First-principles data

Compound; Symmetry; System; Theory; Median MFP of heat-carrying phonons [nm]; Median group velocity of heat-carrying phonons [km/s]; Median phonon lifetime (heat-carrying modes) [ps]
Al₂Zn₃Te₆; R3; absolute temperature 300 K; r²SCAN+rVV10; 120; 1.8; 64